DFT results

When T′-La2PdO4 in I4/mmm is calculated with HSE06+SOC, the electron mass in the lightest direction is 0.17 m_e, the electron density of states mass is 1.1 m_e, the effective density of conduction states at 300 K is 2.7e+19 per cm³, the hole mass is 2.2 m_e, the hole mass in the lightest direction is 1.5 m_e and the hole density of states mass is 12 m_e. We ran HSE06 hybrid DFT on Nb3CaO8 in Cm, no. 8 and found that its electron mass in the lightest direction is 0.50 m_e, its electron mass in the heaviest direction is 37 m_e, its electron density of states mass is 2.5 m_e, its effective density of conduction states at 300 K is 9.7e+19 per cm³, its hole mass is 2.7 m_e and its hole mass in the lightest direction is 0.98 m_e. When SbTeSe in C2/m, no. 12 is calculated with HSE06+SOC, the electron mass in the lightest direction is 0.082 m_e, the electron mass in the heaviest direction is 0.96 m_e, the electron density of states mass is 0.35 m_e, the effective density of conduction states at 300 K is 5.3e+18 per cm³, the hole mass is 0.28 m_e and the hole mass in the lightest direction is 0.17 m_e.